Within HSE06+D3, orthorhombic BaZnOS (space group No. 63) is found to have a cell volume of 298.7 Å³ and a number of atoms in the cell of 16. monoclinic Nb₂Te₅ (space group No. 11) was studied in r²SCAN, where its cell volume (Z = 2) equals 407.0 Å³. Within r²SCAN, rhombohedral Fe₅₃Bi (space group No. 155) is found to have a cell volume (hexagonal axes, Z = 3) of 2020 Å³. Within r²SCAN, BeAlB (space group P-6m2) is found to have a cell volume of 28.80 Å³ and a number of atoms in the cell of 3. rhombohedral Co₂Pt₅Pd₃Si₅ (space group No. 160) was studied in r²SCAN, where its cell volume (hexagonal axes, 45 atoms) equals 697.7 Å³ and its volume per atom equals 15.50 Å³. Within PBEsol, tetragonal Ag₂Cu₃ (space group No. 139) is found to have a cell volume (Z = 2) of 135.2 Å³. triclinic Hg₂ZnCd₃Se₆ (space group No. 1) was studied in r²SCAN, where its cell volume (12 atoms) equals 335.2 Å³. Zn2GaPN4 (space group I-4) was studied in PBEsol, where its cell volume (16 atoms) equals 168.9 Å³. URh2Si2 (space group P4/nmm) was studied in r²SCAN, where its cell volume (10 atoms) equals 166.1 Å³. Within HSE06, monoclinic ReMoPBi₃ (space group No. 8) is found to have a cell volume of 251.9 Å³ and a number of formula units Z of 2. Within MACE-MPA-0 (machine-learned potential), tetragonal Ga₂SiS (space group No. 122) is found to have a cell volume (16 atoms) of 350.3 Å³. Within MACE-MPA-0 (machine-learned potential), tetragonal Pd₆SiSb (space group No. 123) is found to have a cell volume of 125.6 Å³ and a number of formula units Z of 1. PtOF2 (space group P21/c) was studied in r2SCAN+rVV10, where its cell volume (16 atoms) equals 183.7 Å³ and its volume per atom equals 11.48 Å³. Within r²SCAN, Ca3MoO6 (space group R-3) is found to have a cell volume (hexagonal axes) of 826.2 Å³ and a number of atoms in the cell of 60. Within PET-OMAD-S (machine-learned potential), tetragonal Zn₂SeTe (space group No. 115) is found to have a cell volume (4 atoms) of 100.5 Å³. Within r2SCAN+rVV10, Cs2NaBiBr6 (space group P21/c) is found to have a cell volume (Z = 2) of 725.0 Å³. Within r²SCAN, cubic MgTaMn₄ (space group No. 216) is found to have a cell volume (Z = 4) of 340.8 Å³ and a volume per atom of 14.20 Å³. Within r²SCAN, monoclinic TaIr (space group No. 11) is found to have a cell volume of 64.24 Å³ and a number of formula units Z of 2. La2MgSi2 (space group P4/mbm) was studied in r2SCAN+rVV10, where its cell volume (Z = 2) equals 252.8 Å³. orthorhombic Fe₂In (space group No. 65) was studied in PBEsol (remark: not the ground state), where its cell volume (6 atoms) equals 84.18 Å³ and its volume per atom equals 14.03 Å³. rhombohedral V₃WNi₃Si₅ (space group No. 160) was studied in PBEsol, where its cell volume (hexagonal axes) equals 503.1 Å³ and its number of formula units Z equals 3. Within MACE-MPA-0 (machine-learned potential), rhombohedral Ru₃RhCo₃ (space group No. 160) is found to have a cell volume (hexagonal axes, 21 atoms) of 270.4 Å³. orthorhombic Cu₂Au₂TeSe (space group No. 38) was studied in PBE, where its cell volume equals 271.8 Å³ and its number of formula units Z equals 2. Within PET-OMat-S (machine-learned potential), Pb3MgZnTe5 (space group R3m) is found to have a cell volume (hexagonal axes, 30 atoms) of 937.6 Å³.